Calculated properties

| formula | space group | experiment | theory | result |
|---|---|---|---|---|
| TiCuAl4 | No. 65 | - | SevenNet-l3i5 (machine-learned potential) | lowest ω_opt(Γ) (< 0 if imaginary) 52.71 cm⁻¹ |
| ScPb2TaO6 | No. 38 | ScPb2TaO6 (perovskite): refractive index 2.471 (single crystal, at 633 nm, prism critical angle) | PBEsol | lowest ω_opt(Γ) (< 0 if imaginary) 44.36 cm⁻¹; average high-frequency dielectric constant 6.211; direction-averaged lattice contribution to the thermal conductivity at room temperature 1.810 W/mK; direction-averaged lattice contribution to the thermal conductivity at room temperature with every element isotopically pure 1.810 W/mK; orientationally averaged refractive index in the long-wavelength limit 2.492 |